Task: estimate the PET-MAD result for LiZn2ScS4 (P-3m1) (temperature: 1200).
Answer: maximum minus minimum axial CTE (300–1200 K, uMLIP MD) 3.3 ×10⁻⁶ K⁻¹